Within r²SCAN, RhY2Zn6 (space group No. 164) is found to have an energy above the convex hull of 57 meV per atom, a cohesive energy Ec of 2.94 eV/atom, an electronic DOS g(EF) of 0.57 per eV per atom, a bare Sommerfeld coefficient of 12.15 mJ/(mol K²) and a calculated density of 7.14 g cm⁻³. NbWMo14 (space group P4/mmm) was studied in r²SCAN, where its energy above the convex hull equals 1 meV per atom, its cohesive energy Ec equals 5.85 eV/atom, its electronic DOS g(EF) equals 0.45 per eV per atom, its bare Sommerfeld coefficient equals 17.1 mJ/(mol K²), its calculated density equals 10.65 g cm⁻³ and its spin-orbit-corrected formation energy per atom equals -0.024 eV/atom. Within r²SCAN, CuHfPt2 (space group No. 139) is found to have an energy above the convex hull of 0.0 meV per atom, a cohesive energy Ec of 6.33 eV/atom, an electronic DOS g(EF) of 0.35 per eV per atom, a bare Sommerfeld coefficient of 3.24 mJ/(mol K²), a calculated density of 16.99 g cm⁻³ and a spin-orbit-corrected formation energy per atom of -0.908 eV/atom. GaTiZnZr (space group No. 119) was studied in r²SCAN, where its energy above the convex hull equals 80 meV per atom, its cohesive energy Ec equals 4.09 eV/atom, its electronic DOS g(EF) equals 0.56 per eV per atom, its bare Sommerfeld coefficient equals 5.24 mJ/(mol K²) and its calculated density equals 6.69 g cm⁻³. MnO3Pr (space group No. 62) was studied in r²SCAN, where its energy above the convex hull equals 0.0 meV per atom, its electronic DOS g(EF) equals 0.10 per eV per atom, its bare Sommerfeld coefficient equals 1.20 mJ/(mol K²), its calculated density equals 6.81 g cm⁻³ and its M_tot (excl. 4f) equals 4 μB per formula unit. Within r²SCAN, Au6Ba12Ca (space group No. 204) is found to have an energy above the convex hull of 36 meV per atom, a cohesive energy Ec of 2.98 eV/atom, an electronic DOS g(EF) of 0.92 per eV per atom, a bare Sommerfeld coefficient of 41.0 mJ/(mol K²), a calculated density of 5.46 g cm⁻³ and a spin-orbit-corrected formation energy per atom of -0.507 eV/atom. Within r²SCAN, Co3Rh5 (space group No. 65) is found to have an energy above the convex hull of 57 meV per atom, a cohesive energy Ec of 5.14 eV/atom, an electronic DOS g(EF) of 0.97 per eV per atom, a bare Sommerfeld coefficient of 18.32 mJ/(mol K²) and a calculated density of 11.04 g cm⁻³. Within r²SCAN, AlCaMgZn2 (space group No. 119) is found to have an energy above the convex hull of 23 meV per atom, a cohesive energy Ec of 2.31 eV/atom, an electronic DOS g(EF) of 0.46 per eV per atom, a bare Sommerfeld coefficient of 5.40 mJ/(mol K²) and a calculated density of 3.59 g cm⁻³. V4Ru5Si (space group P4/mmm) was studied in r²SCAN, where its energy above the convex hull equals 55 meV per atom, its cohesive energy Ec equals 5.89 eV/atom, its electronic DOS g(EF) equals 0.87 per eV per atom, its bare Sommerfeld coefficient equals 20.4 mJ/(mol K²) and its calculated density equals 9.27 g cm⁻³. Within r²SCAN, Ca2Pt3GaAl4 (space group P-4m2) is found to have an energy above the convex hull of 53 meV per atom, a cohesive energy Ec of 4.78 eV/atom, an electronic DOS g(EF) of 0.45 per eV per atom, a bare Sommerfeld coefficient of 10.6 mJ/(mol K²), a calculated density of 7.43 g cm⁻³ and a spin-orbit-corrected formation energy per atom of -0.921 eV/atom. AlLa2Pd9 (space group No. 65) was studied in r²SCAN, where its energy above the convex hull equals 20 meV per atom, its cohesive energy Ec equals 4.78 eV/atom, its electronic DOS g(EF) equals 0.41 per eV per atom, its bare Sommerfeld coefficient equals 11.6 mJ/(mol K²) and its calculated density equals 9.53 g cm⁻³. Within r2SCAN+rVV10, Ag3NpBr6Cl2 (space group C2/m) is found to have an energy above the convex hull of 52 meV per atom, a cohesive energy Ec of 3.13 eV/atom, an electronic DOS g(EF) of 0.43 per eV per atom, a bare Sommerfeld coefficient of 12.1 mJ/(mol K²), a calculated density of 5.57 g cm⁻³ and a spin-orbit-corrected formation energy per atom of -0.966 eV/atom.